Simulation summary

Bi12Ba2Te21 [R-3, #148]
functional: r2SCAN+rVV10
conventional cell volume (hexagonal axes, 105 atoms): 3792 Å³

Ga5Si [Cmce]
functional: r²SCAN
unit-cell volume: 925.0 Å³
number of formula units Z: 8

KSi2O4I [P21/m]
functional: r2SCAN+rVV10
conventional cell volume: 682.2 Å³
number of formula units Z: 4

Sr5BaSO3Te2 [Cm, #8]
functional: r²SCAN
conventional cell volume (24 atoms): 631.6 Å³

Si3N [Cmmm, #65]
functional: rev-vdW-DF2
cell volume V (16 atoms): 526.6 Å³

MoBa3O6 [C2/m, #12]
functional: vdW-DF3-opt1
unit cell volume (Z = 2): 334.6 Å³

ZnSbP [P3m1, #156]
functional: r²SCAN
cell volume (Z = 1): 60.09 Å³

W2Ni2O9 [Cmc21, #36]
functional: r2SCAN+U
unit cell volume (52 atoms): 705.1 Å³

HgZn5Se3Te3 [P3m1]
functional: WC
unit cell volume (Z = 1): 323.9 Å³

LaCaSi [Pnma, #62]
functional: r²SCAN
unit-cell volume (12 atoms): 346.0 Å³

C9H7NO4 [P21, #4]
functional: r2SCAN+rVV10
conventional cell volume: 391.4 Å³
number of formula units Z: 2
volume per atom: 9.320 Å³

TaMnRu2 [P4/mmm]
functional: HSE
cell volume: 58.96 Å³
number of atoms in the cell: 4
volume per atom: 14.74 Å³